First-principles data

HSE06 run on monoclinic BiMoO6Sb (C2) finished: theoretical VBM–CBM gap = 3.33 eV
BEEF-vdW run on cubic RbVN2 (rubidium vanadium nitride) (Fd-3m), neutral missing N atom, simulation box of 32 atoms (remark: doubtful: the moment doesn't fit the electron count, so bands are partly filled on this k-mesh) finished: total magnetization of the cell = 0.850 μ_B, highest spin magnetic moment among all atomic sites = 0.145 μ_B
r²SCAN run on tetragonal intermetallic YFeRh4Ga2 (P4/mmm) finished: imaginary part of the interband dielectric function at 0.5 eV = 23, imaginary part of the interband dielectric function at 0.75 eV = 30, imaginary part of the interband dielectric function at 1 eV = 34, imaginary part of the interband dielectric function at 1.25 eV = 30, imaginary part of the interband dielectric function at 1.5 eV = 26, imaginary part of the interband dielectric function at 2 eV = 24
SevenNet-0 (machine-learned potential) run on orthorhombic intermetallic Sc3Ru2Co (Cmmm) finished: E_form = -0.53 eV per atom
r²SCAN run on Cd4Co (I4/m), +2.25% biaxial strain in the (001) plane (remark: doubtful; without LO-TO splitting) finished: top zone-centre optical mode = 218 1/cm
r2SCAN+DMFT at 600 K, paramagnetic run on cubic Sr4HfV3O12 (strontium hafnium vanadium oxide) (Im-3m), double counting: following, bands: r2scan, kelvin: 600 finished: band gap of the paramagnetic state from DMFT = 0.0 eV, largest dynamically screened local magnetic moment along a single axis in the paramagnetic phase (DMFT) = 0.68 μ_B, max. local √⟨m_z²⟩ (DMFT) = 1.56 μ_B
r²SCAN run on hexagonal SrCu6Sb4 (strontium copper antimonide) (P-6) finished: 4d-projected local density of states at the Fermi level per eV per strontium atom = 0.32, 3d-projected local density of states at the Fermi level per eV per copper atom = 0.13, 5s-projected local density of states at the Fermi level per eV per antimony atom = 0.067, 5p-projected local density of states at the Fermi level per eV per antimony atom = 0.54
r²SCAN run on trigonal RbCu3O2 (rubidium copper oxide) (P-3m1) finished: E_form = -0.79 eV per atom
DD-RSH-CAM with spin-orbit coupling run on tetragonal Ca4SSb2 (I-42d) finished: theoretical VBM–CBM gap = 1.74 eV
HSE06 run on VCo (Pm-3m) finished: E_form = -0.30 eV per atom
r²SCAN run on triclinic CuFrO8S2 (P-1) finished: effective mass of electrons = 30.00 m0
r²SCAN run on rhombohedral intermetallic ScCuAu4Zn2 (R-3m) finished: free-carrier plasma frequency = 5.67 eV, r.m.s. Fermi speed = 8.02 ×10⁵ m/s, ρ_0λ product = 12.8 ×10⁻¹⁶ Ω m², ħω_p,min = 4.21 eV, largest principal value of ω_p = 6.27 eV, ρλ product along the best axis = 10.5 ×10⁻¹⁶ Ω m²